First-principles data

crystal	space group	functional	result
La4AuAl3	P4/mmm	r2SCAN	La–Au nearest-neighbor distance 3.27 Å; La–Al nearest-neighbor distance 3.29 Å
Tl2AgRuCl6	C2/m	r2SCAN+rVV10	Ru–Cl nearest-neighbor distance 2.36 Å; Ag–Cl nearest-neighbor distance 2.62 Å; Tl–Cl nearest-neighbor distance 3.17 Å
Ra2NpS4	Pbam	r2SCAN+rVV10	Np–S nearest-neighbor distance 2.64 Å; Ra–S nearest-neighbor distance 3.17 Å
Ga4Zn4Ca3	Immm, No. 71	r2SCAN	Zn–Ga nearest-neighbor distance 2.48 Å; Ca–Ga nearest-neighbor distance 3.14 Å
Ba7Cr(BO3)6	P-1	r2SCAN+U	B–O nearest-neighbor distance 1.36 Å; Cr–O nearest-neighbor distance 1.91 Å; Ba–O nearest-neighbor distance 2.62 Å
V2Ta2C3	C2/m, No. 12	r2SCAN	V–C nearest-neighbor distance 2.03 Å; Ta–C nearest-neighbor distance 2.14 Å
Zr3Ti2Cu3	Immm	r2SCAN	Ti–Cu nearest-neighbor distance 2.62 Å; Zr–Cu nearest-neighbor distance 2.79 Å
Zn4Au3Cu2	C2/m, No. 12	r2SCAN	Au–Zn nearest-neighbor distance 2.64 Å; Cu–Au nearest-neighbor distance 2.68 Å; Cu–Zn nearest-neighbor distance 2.68 Å
PuPa2LiS4	P2/m, No. 10	r2SCAN	Li–S nearest-neighbor distance 2.68 Å; Pu–S nearest-neighbor distance 2.75 Å; Pa–S nearest-neighbor distance 2.76 Å
Cu2PbBa2Tl2O8	I4/mmm, No. 139	r2SCAN	Cu–O nearest-neighbor distance 1.94 Å; Tl–O nearest-neighbor distance 1.99 Å; Pb–O nearest-neighbor distance 2.66 Å; Ba–O nearest-neighbor distance 2.70 Å
AlGa2Zn6	P-1, No. 2	r2SCAN	distance between nearest zinc atoms 2.63 Å; distance between nearest gallium atoms 2.71 Å; Ga–Al nearest-neighbor distance 2.74 Å
La8Bi5Se	I-4	r2SCAN+rVV10	La–Se nearest-neighbor distance 3.06 Å; La–Bi nearest-neighbor distance 3.23 Å
AuSnSe2	R-3m	r2SCAN+rVV10	Au–Se nearest-neighbor distance 2.38 Å; Sn–Se nearest-neighbor distance 2.83 Å
Sn2Sr3	P43212, No. 96	r2SCAN	distance between nearest tin atoms 2.99 Å; Sr–Sn nearest-neighbor distance 3.38 Å
Sc4Te5S	C2/m	r2SCAN+rVV10	Sc–S nearest-neighbor distance 2.77 Å; Sc–Te nearest-neighbor distance 2.80 Å
Ba2SbCl	Pnma, No. 62	r2SCAN+rVV10	Ba–Cl nearest-neighbor distance 3.19 Å; Ba–Sb nearest-neighbor distance 3.49 Å
AuCaP	Pnma, No. 62	r2SCAN	Au–P nearest-neighbor distance 2.35 Å; Ca–P nearest-neighbor distance 2.83 Å
Ga2AuMgSr	Imm2, No. 44	r2SCAN	Au–Ga nearest-neighbor distance 2.59 Å; distance between nearest gallium atoms 2.65 Å; Mg–Au nearest-neighbor distance 2.67 Å; Sr–Au nearest-neighbor distance 3.36 Å
Zr3O3N2	Cm, No. 8	r2SCAN	Zr–O nearest-neighbor distance 2.00 Å; Zr–N nearest-neighbor distance 2.12 Å
EuAl2	Fd-3m	r2SCAN	distance between nearest aluminum atoms 2.84 Å; Eu–Al nearest-neighbor distance 3.33 Å
Ba2SmReO6	Fm-3m	r2SCAN	Re–O nearest-neighbor distance 1.96 Å; Sm–O nearest-neighbor distance 2.28 Å; Ba–O nearest-neighbor distance 3.00 Å
Na3AgSn2O6	C2/m	r2SCAN	Sn–O nearest-neighbor distance 2.10 Å; Na–O nearest-neighbor distance 2.25 Å; Ag–O nearest-neighbor distance 2.45 Å
CuNi2Ti3P6O24	P1, No. 1	r2SCAN+U	P–O nearest-neighbor distance 1.48 Å; Ti–O nearest-neighbor distance 1.85 Å; Cu–O nearest-neighbor distance 1.90 Å; Ni–O nearest-neighbor distance 2.05 Å
Zn2Ca3Sb4	C2/m, No. 12	r2SCAN+rVV10	Zn–Sb nearest-neighbor distance 2.68 Å; Ca–Sb nearest-neighbor distance 3.15 Å
NiCo3	P63/mmc, No. 194	r2SCAN	distance between nearest cobalt atoms 2.45 Å; Co–Ni nearest-neighbor distance 2.47 Å
orthorhombic lead manganese tungstate	Pnma, No. 62	r2SCAN+U	W–O nearest-neighbor distance 1.80 Å; Mn–O nearest-neighbor distance 2.13 Å; Pb–O nearest-neighbor distance 2.38 Å
Y3MnB7	Cmcm	r2SCAN	distance between nearest boron atoms 1.72 Å; Mn–B nearest-neighbor distance 2.27 Å; Y–B nearest-neighbor distance 2.62 Å
Sn4Ti6Y	R-3m, No. 166	r2SCAN	distance between nearest titanium atoms 2.81 Å; Ti–Sn nearest-neighbor distance 2.87 Å; Y–Sn nearest-neighbor distance 2.95 Å
NiY2Te	R3m, No. 160	r2SCAN+rVV10	Y–Ni nearest-neighbor distance 2.74 Å; Y–Te nearest-neighbor distance 3.15 Å
Co3LaO6	C2/m, No. 12	r2SCAN+U	Co–O nearest-neighbor distance 1.91 Å; La–O nearest-neighbor distance 2.42 Å
In4NiY	Cmcm, No. 63	r2SCAN	Ni–In nearest-neighbor distance 2.56 Å; distance between nearest indium atoms 2.95 Å; Y–In nearest-neighbor distance 3.19 Å
silver perrhenate	Pmn21, No. 31	r2SCAN	Re–O nearest-neighbor distance 1.73 Å; Ag–O nearest-neighbor distance 2.31 Å